Q: What does r2SCAN give for tetragonal Sc2Ir4GaSi3 [P-4m2, no. 115]?
A: The ε_1 at 633 nm is -0.30 and the imaginary permittivity ε″ at 633 nm is 16.

Task: estimate the r2SCAN result for orthorhombic ordered LaIn0.5Ga1.5 [Fmmm, no. 69].
Answer: ε_1 at 633 nm 3.5 and imaginary permittivity ε″ at 633 nm 14

Task: estimate the r2SCAN result for orthorhombic Ag5ZnAl2 [Pbam, no. 55].
Answer: ε_1 at 633 nm -16 and imaginary permittivity ε″ at 633 nm 26

Q: What does r2SCAN give for tetragonal Y2RuCu [P4/mmm, no. 123]?
A: The ε_1 at 633 nm is -2.0 and the imaginary permittivity ε″ at 633 nm is 17.